DFT results

- CrAs2O7 (space group P1): DFT-r2SCAN calculated density 4.39 g/cc, E_compound − E_competing phases 38 meV/atom, cohesive energy E_c 4.38 eV/atom
- Ga8O11 (space group P2_1/m): DFT-r2SCAN calculated density 5.86 g/cc, cohesive energy E_c 4.81 eV/atom
- Zr5Tl3 (space group I4/mcm): DFT-r2SCAN calculated density 9.64 g/cc, E_compound − E_competing phases -30 meV/atom, cohesive energy E_c 4.53 eV/atom, N(E_F) 0.60 per eV per atom
- CsNb3Se6 (space group P6_322): DFT-r2SCAN calculated density 4.93 g/cc, cohesive energy E_c 4.70 eV/atom, N(E_F) 0.67 per eV per atom
- LaGaN2 (space group I-42d): DFT-r2SCAN calculated density 6.77 g/cc, E_compound − E_competing phases 146 meV/atom, cohesive energy E_c 5.05 eV/atom
- Cr2UO6 (space group P-31m): r²SCAN+U calculated density 7.25 g/cc, E_compound − E_competing phases -25 meV/atom [experiment: Cr2UO6 (phase not stated): density = 7.31 g/cm³ (calculated from X-ray cell, powder X-ray diffraction)]
- CsZrBrCl6 (space group C2/m): r²SCAN+rVV10 calculated density 3.04 g/cc, cohesive energy E_c 3.55 eV/atom
- CoPd2Te2 (space group Ibam): DFT-r2SCAN calculated density 9.55 g/cc, cohesive energy E_c 3.72 eV/atom, N(E_F) 0.39 per eV per atom